DFT results

Q: What does r²SCAN+D3(BJ)-ATM give for VNbS2Se2 in P3m1 (remark: another spin order may be lower)?
A: The magnetic moment is 0.90 μB per formula unit.

Q: What does r2SCAN give for BaCoC2O6 in C2/m?
A: The magnetic moment is 0.00 μB per formula unit.

Task: estimate the r2SCAN result for TaRu3Co2Al4 in Amm2.
Answer: magnetic moment 0.48 μB per formula unit

Q: What does r²SCAN+rVV10 give for SrTe2 in I4/mcm?
A: The magnetic moment is 0.00 μB per formula unit.

Q: What does r2SCAN give for L12 MnNi3 in Pm-3m?
A: The magnetic moment is 5.6 μB per formula unit.

Task: estimate the MVS result for Cr3Pt13 in Amm2 (remark: not the ground state).
Answer: magnetic moment 9.83 μB per formula unit

Q: What does r2SCAN give for monticellite (CaMgSiO4) in Pnma?
A: The magnetic moment is 0.00 μB per formula unit.

Task: estimate the vdW-DF2 result for SnV2S5Te in P3m1 (remark: another spin order may be lower).
Answer: magnetic moment 1.99 μB per formula unit

Task: estimate the r2SCAN result for LuMn2Sb2 in P-3m1.
Answer: magnetic moment 0.00 μB per formula unit

Q: What does r²SCAN+rVV10 give for TaO2(NO3) in Cmme?
A: The magnetic moment is 0.00 μB per formula unit.

Task: estimate the r2SCAN result for WCrMn in Imma.
Answer: magnetic moment 0.00 μB per formula unit

Task: estimate the r2SCAN result for Cu3ScS4 in R3m.
Answer: magnetic moment 0.00 μB per formula unit